Computed values

Y₂(SeO₃)₃ (space group P6₃/m, No. 176) | DFT (r2SCAN) | unit cell volume 519.7 Å³ | number of atoms in the cell 28 | volume per atom 18.56 Å³
MnSe (space group P6₃/mmc, No. 194) | TM (remark: not the ground state) | unit cell volume (4 atoms) 74.05 Å³
Cu₂Sc₂S₃Se (space group C2, No. 5) | PET-OMat-S (machine-learned potential) | unit cell volume 350.8 Å³ | number of atoms in the cell 16
Ba₃Y₂Zr₂Si₁₆N₂₈ (space group Pm, No. 6) | DFT (r2SCAN) | unit cell volume 605.4 Å³ | number of formula units Z 1 | volume per atom 11.87 Å³
Y₃ScAg₂ (space group P4/mmm, No. 123) | PET-OMat-S (machine-learned potential) | unit cell volume (6 atoms) 153.8 Å³ | volume per atom 25.63 Å³
Cd₂Be₂SeTe₃ (space group P3m1, No. 156) | DFT (r2SCAN) | unit cell volume 217.6 Å³ | number of atoms in the cell 8
K₅Cd₂As₃ (space group I4/mmm, No. 139) | PET-OMat-S (machine-learned potential) | unit cell volume 629.8 Å³ | number of formula units Z 2
Pb₃GaPO₇ (space group P6₃mc, No. 186) | DFT (PBE) | unit cell volume (Z = 2) 406.1 Å³